Simulation summary

At the SevenNet-l3i5+D3(BJ) (machine-learned potential) level, KNa3Ta2Nb2O12 [P-4m2] shows a unit cell volume of 254.1 Å³ and a number of formula units Z of 1. At the r2SCAN meta-GGA level, Be2PN3 [Cmc2_1] shows a unit cell volume of 187.4 Å³ and a number of atoms in the cell of 24. According to PET-OMat-S (machine-learned potential), CaIn2Sb [P4/mmm] (remark: doubtful: it relaxed to a cell whose proportions differ from the given one's by over 8%) has a unit cell volume of 110.7 Å³ and a number of atoms in the cell of 4. According to r2SCAN+U, BiCoO3 [Pnma] has a unit cell volume of 235.8 Å³ and a number of formula units Z of 4. According to DFT (PBEsol), LaCsSeTe [R3m] has a unit cell volume (hexagonal axes) of 457.9 Å³, a number of atoms in the cell of 12 and a volume per atom of 38.16 Å³. At the r2SCAN meta-GGA level, TaGa4 [F-43m] shows a unit cell volume of 1406 Å³, a number of formula units Z of 16 and a volume per atom of 17.57 Å³. According to DFT (PBEsol), NaCa2SbO [P4/mmm] has a unit cell volume (5 atoms) of 104.1 Å³. At the DFT (PBE) level, ZrPt [P63/mmc] shows a unit cell volume of 83.64 Å³ and a number of atoms in the cell of 4. At the r2SCAN meta-GGA level, Pt4Si [C2/m] shows a unit cell volume (50 atoms) of 779.5 Å³. At the PBE0 level, scheelite-type calcium molybdenum oxide [I4_1/a] shows a unit cell volume of 313.9 Å³ and a number of formula units Z of 4. According to DFT-LDA, fluorite cadmium difluoride [Fm-3m] has a unit cell volume of 148.6 Å³ and a number of formula units Z of 4. At the PET-OMat-S+D3(BJ) (machine-learned potential) level, Bi2InSbTeSe5 [Cm] shows a unit cell volume of 566.7 Å³ and a number of formula units Z of 2. According to r2SCAN+U, Mg7NiO8 [P4/mmm] has a unit cell volume of 148.3 Å³, a number of atoms in the cell of 16 and a volume per atom of 9.270 Å³. At the PBEsol+D3(BJ) level, methane [C2/c] shows a unit cell volume (20 atoms) of 155.2 Å³. At the PET-OMAD-S (machine-learned potential) level, SnGeSe2 [R-3m] shows a unit cell volume (hexagonal axes) of 570.5 Å³ and a number of formula units Z of 6. According to MACE-MPA-0 (machine-learned potential), Co3Al [Fm-3m] has a unit cell volume of 184.3 Å³ and a number of formula units Z of 4. At the EAM (force field) level, Ti2WCo [Cmmm] shows a unit cell volume (8 atoms) of 125.3 Å³. At the B1WC level, lithium rubidium molybdate [P6_3] shows a unit cell volume (Z = 2) of 251.2 Å³. At the r2SCAN meta-GGA level, K6VSbTe3 [P6_3mc] shows a unit cell volume (22 atoms) of 883.1 Å³. According to DFT (PBE), Ti3Ge [Pm-3n] has a unit cell volume (8 atoms) of 128.9 Å³. According to PET-OMAD-S+D3(BJ) (machine-learned potential), Ba4Te3S [Pm-3m] has a unit cell volume of 303.6 Å³ and a number of formula units Z of 1. At the r2SCAN meta-GGA level, Ho5YN4 [P-3m1] shows a unit cell volume of 178.7 Å³ and a number of atoms in the cell of 10. According to PET-OMat-S+D3(BJ) (machine-learned potential), HfMoO5 [Pm] has a unit cell volume of 95.11 Å³ and a number of formula units Z of 1. At the DFT (PBEsol) level, Co3Ag2Cu2 [R3m] shows a unit cell volume (hexagonal axes, 21 atoms) of 264.9 Å³ and a volume per atom of 12.62 Å³.